crystal	space group	theory	formation energy [eV/atom]
NiMnGeSb	P3m1	r2SCAN+rVV10	-0.21